tetragonal Ca4ZnO5 (I4, tetragonal)
functional: DFT (r2SCAN)
vibrational entropy at 50 K: 11 J/(mol K)
vibrational entropy at 100 K: 48 J/(mol K)
vibrational entropy at 200 K: 140 J/(mol K)
vibrational entropy at 298 K: 217 J/(mol K)
vibrational entropy at 600 K: 375 J/(mol K)
vibrational entropy at 1000 K: 499 J/(mol K)

monoclinic Y2FeAlO6 (P2_1/c, monoclinic)
functional: r2SCAN+U
vibrational entropy at 50 K: 6 J/(mol K)
vibrational entropy at 100 K: 33 J/(mol K)
vibrational entropy at 200 K: 105 J/(mol K)
vibrational entropy at 298 K: 172 J/(mol K)
vibrational entropy at 600 K: 321 J/(mol K)
vibrational entropy at 1000 K: 442 J/(mol K)

monoclinic La2ZnPdO6 (P2_1/c, monoclinic)
functional: DFT (r2SCAN)
vibrational entropy at 50 K: 16 J/(mol K)
vibrational entropy at 100 K: 60 J/(mol K)
vibrational entropy at 200 K: 151 J/(mol K)
vibrational entropy at 298 K: 226 J/(mol K)
vibrational entropy at 600 K: 382 J/(mol K)
vibrational entropy at 1000 K: 505 J/(mol K)

TiRuP (P-62m)
functional: DFT (r2SCAN)
vibrational entropy at 50 K: 5.1 J/(mol K)
vibrational entropy at 100 K: 21.0 J/(mol K)
vibrational entropy at 200 K: 53.7 J/(mol K)
vibrational entropy at 298 K: 78.9 J/(mol K)
vibrational entropy at 600 K: 127.8 J/(mol K)
vibrational entropy at 1000 K: 165.3 J/(mol K)

trigonal Na2Pt(OH)6 (P-3, trigonal)
functional: r2SCAN+rVV10
vibrational entropy at 50 K: 15 J/(mol K)
vibrational entropy at 100 K: 51 J/(mol K)
vibrational entropy at 200 K: 134 J/(mol K)
vibrational entropy at 298 K: 208 J/(mol K)
vibrational entropy at 600 K: 381 J/(mol K)
vibrational entropy at 1000 K: 534 J/(mol K)

eta-AuSn4 (Ccce, orthorhombic)
functional: DFT (r2SCAN)
vibrational entropy at 50 K: 57.5 J/(mol K)
vibrational entropy at 100 K: 124.0 J/(mol K)
vibrational entropy at 200 K: 204.5 J/(mol K)
vibrational entropy at 298 K: 253.5 J/(mol K)
vibrational entropy at 600 K: 340.0 J/(mol K)
vibrational entropy at 1000 K: 403.5 J/(mol K)
expt.: AuSn4 (phase not stated): standard entropy 59.9 cal/(mol K) (298.15 K)

tetragonal TbMn2Si2 (I4/mmm, tetragonal)
functional: DFT (r2SCAN)
vibrational entropy at 50 K: 9.5 J/(mol K)
vibrational entropy at 100 K: 38.5 J/(mol K)
vibrational entropy at 200 K: 95.5 J/(mol K)
vibrational entropy at 298 K: 138.0 J/(mol K)
vibrational entropy at 600 K: 220.0 J/(mol K)
vibrational entropy at 1000 K: 283.0 J/(mol K)

monoclinic C10H10Br4MnN2 (C2/c, monoclinic)
functional: r2SCAN+rVV10
vibrational entropy at 50 K: 65 J/(mol K)
vibrational entropy at 100 K: 162 J/(mol K)
vibrational entropy at 200 K: 300 J/(mol K)
vibrational entropy at 298 K: 405 J/(mol K)
vibrational entropy at 600 K: 662 J/(mol K)
vibrational entropy at 1000 K: 913 J/(mol K)